{"formula": "MnAlCrO4 spinel", "sg": "Imma, no. 74", "xc": "r2SCAN+U", "magnetic moment [μB per formula unit]": 2.00}